Q: What does r²SCAN give for Fe3Pd4Cu in P4/mmm?
A: The energy of formation is -0.1 eV/atom.

Q: What does r²SCAN give for AgTaSe3 (silver tantalum selenide) in #63?
A: The energy of formation is -0.6 eV/atom.

Task: estimate the r²SCAN result for AcIr2 in Fd-3m.
Answer: energy of formation -0.6 eV/atom

Q: What does HSE06 give for TaPtAl intermetallic in #63?
A: The energy of formation is -0.8 eV/atom.

Task: estimate the PBEsol result for Mn3BeSi4 in P4/mmm.
Answer: energy of formation -0.4 eV/atom

Task: estimate the r²SCAN result for ZnLaPt2Al2 intermetallic in #164.
Answer: energy of formation -1.0 eV/atom

Q: What does RPA@r²SCAN give for TiRh3 in Pm-3m?
A: The energy of formation is -0.6 eV/atom.

Task: estimate the r²SCAN+rVV10 result for C12H9ClN2O4 in #2.
Answer: energy of formation -0.1 eV/atom

Task: estimate the r²SCAN result for PbAg2S2 in I41/amd.
Answer: energy of formation -0.3 eV/atom

Q: What does r²SCAN give for SrNpO3 (strontium neptunium oxide) in #74?
A: The energy of formation is -3.4 eV/atom.

Task: estimate the r²SCAN result for CsRbCd2P2 (cesium rubidium cadmium phosphide) in #99.
Answer: energy of formation -0.4 eV/atom

Task: estimate the r²SCAN result for UPdSn intermetallic in #194.
Answer: energy of formation -0.5 eV/atom

Task: estimate the PET-MAD (a learned potential that was trained on r²SCAN), at its own relaxed structure and not DFT's result for zabuyelite (Li2CO3).
Answer: energy of formation -2.0 eV/atom
In experiments on Li2CO3 (C2/c), the formation enthalpy is -1215.9 kJ/mol, or -2.1003 eV/atom (298 K).

Q: What does PBE give for hexagonal FeGe in #191?
A: The energy of formation is -0.1 eV/atom.

Q: What does WC give for SrMnF6 (strontium manganese fluoride) in #149?
A: The energy of formation is -2.9 eV/atom.

Task: estimate the MS2 result for K4SSe in #123.
Answer: energy of formation -1.2 eV/atom